Computed values

V3Li [Cmmm]; PBEsol; unit cell volume (Z = 2): 108.4 Å³
ZnCdSn3O8 [Cm]; HISS; unit cell volume: 332.7 Å³; number of atoms in the cell: 26; volume per atom: 12.80 Å³
RbMnInI4 [P21/m]; r2SCAN+U+rVV10; unit cell volume (Z = 2): 578.5 Å³
LaYFe2Rh2GeSi3 [P4mm]; PBEsol; cell volume V: 160.8 Å³; number of atoms in the cell: 10